With PBEsol+D3(BJ), we obtain for rock-salt SrS (Fm-3m) a unit cell volume of 205.0 Å³ and a number of formula units Z of 4.
With r2SCAN+rVV10, we obtain for MnBi3Se6 (No. 146) a conventional cell volume (hexagonal axes) of 837.6 Å³, a number of atoms in the cell of 30 and a volume per atom of 27.92 Å³.
Calculations on InSbSeTe2 (No. 160) with PBE+D3(BJ) yield a volume of the conventional unit cell (hexagonal axes) of 433.3 Å³, a number of formula units Z of 3 and a volume per atom of 28.89 Å³.
With DFT (PBEsol), we obtain for Ga3P2As (No. 156) a volume of the unit cell of 125.5 Å³ and a number of atoms in the cell of 6.
With DFT (PBEsol), we obtain for Hg2ZnMgS4 (No. 8) a cell volume V of 368.2 Å³, a number of formula units Z of 2 and a volume per atom of 23.01 Å³.
With r2SCAN meta-GGA, we obtain for SnMg2GeP4 (No. 82) a unit cell volume of 376.3 Å³, a number of formula units Z of 2 and a volume per atom of 23.52 Å³.
Calculations on SrNa2O2 (No. 164) with r2SCAN+rVV10 yield a unit-cell volume of 74.35 Å³ and a number of atoms in the cell of 5.
Calculations on Mn3CuBr8 (No. 12) with r2SCAN+U+rVV10 yield a volume of the unit cell of 628.1 Å³, a number of atoms in the cell of 24 and a volume per atom of 26.17 Å³.
With r2SCAN+rVV10, we obtain for MgTlCl3 (No. 62) a unit cell volume of 484.8 Å³, a number of atoms in the cell of 20 and a volume per atom of 24.24 Å³.
With r2SCAN meta-GGA, we obtain for Cu5Pt2 (No. 15) a unit cell volume of 355.6 Å³ and a number of formula units Z of 4.
Calculations on BaHfP2 (R-3m) with r2SCAN+SOC yield a cell volume (hexagonal axes, 12 atoms) of 294.6 Å³ and a volume per atom of 24.55 Å³.
Calculations on Ba2OSe (No. 129) with SevenNet-0 (machine-learned potential) yield a cell volume V of 245.9 Å³, a number of formula units Z of 2 and a volume per atom of 30.73 Å³.
Calculations on LiPt (No. 59) with DFT (PBEsol) yield a cell volume (4 atoms) of 56.03 Å³.
With r2SCAN meta-GGA, we obtain for In5PAs3Sb (No. 160) a cell volume (hexagonal axes) of 877.1 Å³ and a number of atoms in the cell of 30.
With r2SCAN meta-GGA, we obtain for Ti3Al2MgO10 (No. 8) a volume of the unit cell of 345.3 Å³ and a number of atoms in the cell of 32.
With r2SCAN meta-GGA, we obtain for Cu6NaCsS4 (No. 2) a conventional cell volume of 433.9 Å³ and a number of atoms in the cell of 24.